Calculated properties

According to r²SCAN+rVV10, BiPd<sub>2</sub>Te<sub>3</sub> (No. 164) has a volume per atom of 25 Å³/atom. According to r²SCANh, Be<sub>7</sub>Cd<sub>8</sub>SnGe<sub>16</sub>P<sub>32</sub> (No. 5) (no spin) has a volume per atom of 20 Å³/atom. According to r2SCAN, BaCu<sub>2</sub>P<sub>2</sub> (No. 139) has an electron occupation of the 5p subshell per barium atom of 6.0, an occupied Ba 5p band centre relative to E<sub>F</sub> of -13.54 eV, an electron occupation of the 3d subshell per copper atom of 9.8, an occupied Cu 3d band centre relative to E<sub>F</sub> of -3.42 eV, an electron occupation of the 3p subshell per phosphorus atom of 4.2 and an occupied P 3p band centre relative to E<sub>F</sub> of -4.00 eV.